Computed values

Formula; Symmetry; Theory; Calculated least direct gap with spin-orbit coupling [eV]
Ca3Zr3WN8; R-3m; r²SCAN; 0.72